compound	symmetry	method	remark	result
monoclinic Ag1 Hf1 Rb1 S1 Te2	P21/m	r²SCAN	-	total magnetic moment 0.00 μB per formula unit
rhombohedral Mg1 N1 Zr2	R-3m	r²SCAN	-	magnetic moment 0.00 μB/formula unit
Mo2Te3Se	P3m1	HSE06+D3	-	net magnetic moment 0.00 μB/formula unit
rhombohedral Ca2 Fe1 O6 Pt1	R-3	PBEsol	another spin order may be lower	total magnetic moment per formula unit 3.85 μB